[r2SCAN meta-GGA] Ti5Al2C3 [R-3m]: width of the spectral range with hyperbolic behavior = 0.00 eV, C*ab = 2, color coordinate L* = 73, CIELAB a* = 2, CIELAB b* = -2, minimum plasma energy over polarizations = 1.57 eV